DFT results

According to r²SCAN+rVV10, AgSb (space group #63) has an energy above the convex hull of 103 meV/atom, an E_coh per atom of 2.88 eV atom⁻¹, a DOS at E_F of 0.37 per eV per atom, a γ_bare of 1.74 mJ/(mol K²), a ρ of 8.53 g/cm³ and a DFT+SOC formation energy of 0.104 eV atom⁻¹.